Calculated properties

When BeB2C2 in P-4n2 is calculated with r2SCAN meta-GGA, the unit cell volume is 62.60 Å³, the number of formula units Z is 2 and the volume per atom is 6.260 Å³.
When TaAl5 in Amm2 is calculated with HSE03, the unit cell volume (Z = 2) is 195.5 Å³.
We ran PBEsol+U on nickel(II) chromate in Pnma and found that its unit cell volume (Z = 4) is 277.3 Å³ and its volume per atom is 11.55 Å³.
When the W-Rh compound WRh in P4/mmm is calculated with r2SCAN meta-GGA, the unit cell volume (2 atoms) is 29.41 Å³ and the volume per atom is 14.70 Å³.
We ran r2SCAN+U on barium cadmium vanadium oxide (BaCd2V2O8) in I4_1/acd and found that its unit cell volume is 1511 Å³ and its number of formula units Z is 8.
We ran r2SCAN meta-GGA on the Zr-Ti-Fe compound ZrTiFe4 in P-3m1 and found that its unit cell volume is 169.8 Å³, its number of formula units Z is 2 and its volume per atom is 14.15 Å³.
When the Sr-Ag-In compound Sr2AgIn3 in Cm is calculated with r2SCAN meta-GGA, the unit cell volume is 344.2 Å³ and the number of formula units Z is 2.
We ran GGA-PBE on cubic perovskite potassium zinc trifluoride and found that its unit cell volume (5 atoms) is 70.05 Å³ and its volume per atom is 14.01 Å³.
When LaAgOTe in P3m1 is calculated with MACE-MPA-0 (machine-learned potential), the unit cell volume is 103.8 Å³, the number of formula units Z is 1 and the volume per atom is 25.94 Å³.
We ran r2SCAN+rVV10 on (CF4)(ClF) in R3m and found that its unit cell volume (hexagonal axes) is 324.2 Å³, its number of atoms in the cell is 21 and its volume per atom is 15.44 Å³.
When the W-Ir-Ni compound W6IrNi in Pm-3 is calculated with MACE-MPA-0 (machine-learned potential), the unit cell volume (Z = 1) is 120.5 Å³ and the volume per atom is 15.07 Å³.
When NbSnS2Se2 in P-6m2 is calculated with HSE06+D3(BJ), the unit cell volume is 123.8 Å³ and the number of atoms in the cell is 6.